Computed values

According to DFT (r2SCAN), TaNb5C6 (space group C2/m) has a states at the Fermi level per eV per atom of its element (Ta 5d) of 0.36, a states at the Fermi level per eV per atom of its element (Nb 4d) of 0.50 and a states at the Fermi level per eV per atom of its element (C 2p) of 0.15.
At the DFT (r2SCAN) level, CeNiZn (space group P-62m) shows a states at the Fermi level per eV per atom of its element (Ce 5d) of 0.68, a states at the Fermi level per eV per atom of its element (Ce 4f) of 1.78, a states at the Fermi level per eV per atom of its element (Ni 3d) of 0.22 and a states at the Fermi level per eV per atom of its element (Zn 3d) of 0.012.
According to DFT (r2SCAN), SrPd6Pt6 (space group Immm) has a states at the Fermi level per eV per atom of its element (Sr 4d) of 0.15, a states at the Fermi level per eV per atom of its element (Pd 4d) of 1.08 and a states at the Fermi level per eV per atom of its element (Pt 5d) of 1.21.
At the DFT (r2SCAN) level, ordered Ta0.5Nb0.5Ni2Ir (space group Amm2) shows a states at the Fermi level per eV per atom of its element (Ta 5d) of 0.22, a states at the Fermi level per eV per atom of its element (Nb 4d) of 0.30, a states at the Fermi level per eV per atom of its element (Ni 3d) of 0.31 and a states at the Fermi level per eV per atom of its element (Ir 5d) of 0.21.
At the r2SCAN+rVV10 level, NiV2Te5 (space group Cmcm) shows a states at the Fermi level per eV per atom of its element (Ni 3d) of 0.86, a states at the Fermi level per eV per atom of its element (V 3d) of 1.32, a states at the Fermi level per eV per atom of its element (Te 5s) of 0.006 and a states at the Fermi level per eV per atom of its element (Te 5p) of 0.35.
At the DFT (r2SCAN) level, Ba5Ga5As (space group P-6m2) shows a states at the Fermi level per eV per atom of its element (Ba 5d) of 0.32, a states at the Fermi level per eV per atom of its element (Ga 4s) of 0.020, a states at the Fermi level per eV per atom of its element (Ga 4p) of 0.15, a states at the Fermi level per eV per atom of its element (As 4s) of 0.007 and a states at the Fermi level per eV per atom of its element (As 4p) of 0.026.
According to r2SCAN+U, BaNp6F25 (space group R-3m) has a states at the Fermi level per eV per atom of its element (Ba 5d) of 0.001, a states at the Fermi level per eV per atom of its element (Np 6d) of 0.016, a states at the Fermi level per eV per atom of its element (Np 5f) of 1.70 and a states at the Fermi level per eV per atom of its element (F 2p) of 0.017.
At the DFT (r2SCAN) level, BaGaTeO6 (space group P-31c) shows a states at the Fermi level per eV per atom of its element (Ba 5d) of 0.056, a states at the Fermi level per eV per atom of its element (Ga 4s) of 0.00, a states at the Fermi level per eV per atom of its element (Ga 4p) of 0.007, a states at the Fermi level per eV per atom of its element (Te 5s) of 0.001, a states at the Fermi level per eV per atom of its element (Te 5p) of 0.003 and a states at the Fermi level per eV per atom of its element (O 2p) of 1.00.